Within r²SCAN, cotunnite HfO₂ is found to have an energy above hull of 116 meV/atom, a cohesive energy of 7.70 eV/atom, a density of 11.76 g/cm³ and a formation energy with spin-orbit coupling of -3.680 eV/atom. Experiment gives HfO2 (monoclinic, P21/c) a cohesive energy of 7.6959 eV per atom (0 K) and a formation enthalpy of -1113 kJ/mol, or -3.845 eV/atom (298 K). Experiment gives HfO2 (phase not stated) a density of 10.2 g/cm³. Within r²SCAN, monoclinic SnSrO₃ in C2/m, No. 12 is found to have an energy above hull of 124 meV/atom, a cohesive energy of 5.07 eV/atom, a density of 5.67 g/cm³ and a formation energy with spin-orbit coupling of -2.353 eV/atom. Experimentally, SnSrO3 (perovskite, Pnma) has a density of 6.434 g/cm³ (from unit-cell volume). Within r²SCAN+rVV10, C12H28Br12Cu6N4Pb in R-3 is found to have an energy above hull of 115 meV/atom, a cohesive energy of 3.83 eV/atom, a density of 3.63 g/cm³ and a formation energy with spin-orbit coupling of -0.288 eV/atom. Within r²SCAN+U, tetragonal TiZrCrO₆ in P4₂nm, No. 102 is found to have an energy above hull of 103 meV/atom and a density of 4.86 g/cm³. Within r²SCAN, monoclinic AmSeS in P2₁/c, No. 14 (remark: One compound that might be among its lowest competing phases, Am10Se19 (structure by analogy, space group P4_2/n, with 58 atoms in its primitive cell), went uncalculated, so the energy above the hull may be too low) is found to have an energy above hull of 0.0 meV/atom. Na2CeAs2 in P-3m1 was studied in r²SCAN+rVV10, where its energy above hull equals 44 meV/atom, its cohesive energy equals 3.51 eV/atom and its density equals 4.40 g/cm³. Within r²SCAN, BaLa4Cu5O12 in P4/m is found to have an energy above hull of 6 meV/atom, a cohesive energy of 5.55 eV/atom and a density of 6.92 g/cm³. Within r²SCAN+rVV10, monoclinic CuRbTeBr₆ in C2, No. 5 is found to have an energy above hull of 78 meV/atom, a cohesive energy of 2.53 eV/atom, a density of 4.06 g/cm³ and a formation energy with spin-orbit coupling of -0.708 eV/atom. Within r²SCAN+rVV10, C24H24I2S2Si2 in P-1 is found to have an energy above hull of 172 meV/atom, a cohesive energy of 4.85 eV/atom, a density of 1.84 g/cm³ and a formation energy with spin-orbit coupling of -0.037 eV/atom. orthorhombic GaCuLa₂S₅ in Cmc2₁, No. 36 was studied in r²SCAN, where its energy above hull equals 49 meV/atom, its cohesive energy equals 4.93 eV/atom and its density equals 4.85 g/cm³. Within r²SCAN+U+rVV10, RbInVCl6 in P-31c is found to have an energy above hull of 13 meV/atom and a density of 2.92 g/cm³. Within r²SCAN+U, Sr3Fe2AmO8 in P1 is found to have an energy above hull of 57 meV/atom, a density of 6.43 g/cm³ and a formation energy with spin-orbit coupling of -2.658 eV/atom. Within r²SCAN, orthorhombic ZnCaSrAsP in Cmc2₁, No. 36 is found to have an energy above hull of 0.0 meV/atom, a cohesive energy of 3.50 eV/atom and a density of 4.13 g/cm³. Within r²SCAN, pyrite-type SnN₂ is found to have an energy above hull of 358 meV/atom, a cohesive energy of 3.93 eV/atom, a density of 7.40 g/cm³ and a formation energy with spin-orbit coupling of 0.353 eV/atom. TaNbCo2Sn2 in Pm was studied in r²SCAN, where its energy above hull equals 0.0 meV/atom, its cohesive energy equals 5.33 eV/atom, its density equals 10.05 g/cm³ and its formation energy with spin-orbit coupling equals -0.274 eV/atom. cubic BiKRbCs in F4̄3m, No. 216 was studied in r²SCAN+rVV10, where its energy above hull equals 1 meV/atom, its cohesive energy equals 1.81 eV/atom, its density equals 4.51 g/cm³ and its formation energy with spin-orbit coupling equals -0.523 eV/atom.